Calculated properties

Formula & Symmetry & Case & Method & Remark & Result \\
\hline
VCrGe & Pnma, #62 & - & r²SCAN & - & DOS at the Fermi level 0.38 per eV per atom \\
Ag$_{2}$ZnMnO$_{4}$ & P2/m, #10 & - & r2SCAN+U & - & Néel temperature 28 K; mean-field estimate of the ordering temperature 96 K; Weiss temperature 74 K; energy span of the magnon dispersion 36 meV; largest spin-wave velocity 2.0 km s⁻¹ \\
HfNiAl$_{5}$ & P4/mmm, #123 & - & r²SCAN & - & bulk elastic modulus 120 GPa \\
ScZnGe$_{2}$ & I4/mmm, #139 & - & r²SCAN & - & volume-normalised absorption cross-section of a small spherical particle in water over 400–700 nm 11 μm²/μm³; volume-normalised absorption cross-section of a small spherical particle in water over 700–1350 nm 4.8 μm²/μm³ \\
C$_{17}$H$_{14}$N$_{4}$OS & P$\bar{1}$, #2 & - & r2SCAN+rVV10 & - & magnitude of C$_{Q}$(S) 37.4 MHz; frequency of the uppermost S NQR line 20.5 MHz \\
Ca$_{2}$SiO$_{4}$(010) deposited on CaPtF$_{6}$(01$\bar{1}$2) & - & - & r2SCAN+rVV10 & - & work of separation 1.27 J/m²; minimum atom–atom distance between film and substrate 2.20 Å; interfacial dipole -1.14 eV \\
tin sesquisulfide & P2$_{1}$/m, #11 & - & r2SCAN+rVV10 & - & tin phonon band centre 109 cm-1; sulfur phonon band centre 222 cm-1 \\
La$_{4}$CN & P2/m, #10 & - & r2SCAN+rVV10 & - & G 13.4 GPa; E 36.3 GPa; Poisson coefficient 0.35; mass density 6.08 g/cm3; bulk modulus (K) 39.6 GPa; A^U 10 \\
CrFe$_{3}$As$_{4}$ & Pm, #6 & (101) slab & RPBE & - & E$_{ads}$ of CO (RPBE) -1.03 eV \\
Li$_{7}$OsO$_{6}$ & P1, #1 & - & r²SCAN & - & electron band mass 5.90 mₑ \\
Zr2CoAg & P4/mmm & - & r²SCAN & - & principal component of the electric field gradient at the zirconium site 1.49 ×10²¹ V/m²; asymmetry parameter of the electric field gradient at Zr 0.02; magnitude of C$_{Q}$(Zr) 6.34 MHz; frequency of the uppermost Zr NQR line 1.90 MHz; principal component of the electric field gradient at the cobalt site 0.41 ×10²¹ V/m²; asymmetry parameter of the electric field gradient at Co 0.06 \\
amorphous Tb$_{0.9}$Hf$_{0.1}$O$_{1.55}$/GaN insulator-semiconductor interface & - & - & r2SCAN with hybrid band edges & a learned potential made the glass; 4f levels left out & hole tunneling barrier 1.36 eV \\